First-principles data

r²SCAN gives LaRhSb (Pnma) an interband ε2 (0.5 eV) of 28, an interband ε2 (0.75 eV) of 18, an interband ε2 (1 eV) of 13, an interband ε2 (1.25 eV) of 15, an interband ε2 (1.5 eV) of 15 and an interband ε2 (2 eV) of 12.